Calculated properties

hexagonal Fe6 Ge6 Ti1 (P6/mmm) by r²SCAN → unit cell volume (Z = 1) 176.5 Å³
rhombohedral F1 N1 Th1 (R-3m) by HSE → unit cell volume (hexagonal axes, Z = 6) 280.9 Å³, volume per atom 15.61 Å³